Simulation summary

Task: estimate the DFT-PBE result for K4BeP2 (space group R-3m).
Answer: cell volume (hexagonal axes, 21 atoms) 686.7 Å³ and volume per atom 32.70 Å³

Task: estimate the PET-MAD-S 1.6 (machine-learned potential) result for Hf4InGa (space group Cmmm).
Answer: cell volume 249.1 Å³, number of atoms in the cell 12 and volume per atom 20.76 Å³

Q: What does DFT (r2SCAN) give for ScPdSn (space group P-62c)?
A: The cell volume is 349.4 Å³ and the number of atoms in the cell is 18.

Q: What does r²SCAN+rVV10 give for Ti4OTe9I4 (space group C2/c)?
A: The cell volume is 2254 Å³, the number of formula units Z is 4 and the volume per atom is 31.30 Å³.